Calculated properties

r²SCAN with spin-orbit coupling run on Ga4Sb3As (P-43m) finished: E_inv (r2SCAN, negative for inverted bands) = 0.18 eV